Computed values

compound	symmetry	theory	width of hyperbolic range [eV]	mean interband ε2 from 800 to 2500 nm
BaPdSi2	Cmcm	DFT-r2SCAN	0.00	22
Ba2Pt4Zn3Ge	P-4m2	DFT-r2SCAN	0.00	29
NbNi9Ga2	P4/mmm	DFT-r2SCAN	0.00	58
CaAu4ZnGa2	R-3m	DFT-r2SCAN	0.00	42